Crystal & Space group & Method & States at the Fermi level [per eV per atom] \\
\hline
In₃Ga₄Ge₂ & P6̄2m & DFT (r2SCAN) & 0.32 \\